First-principles data

| formula | symmetry | method | remark | result |
|---|---|---|---|---|
| Mg3FeGe2O8 | Pmc21 | r²SCAN+U | - | density 4.31 g/cm³; energy above competing phases 23 meV/atom |
| Sn27.3In7.3O65.5 glass | - | r²SCAN+rVV10 | a learned potential made the glass | density 6.66 g/cm³ |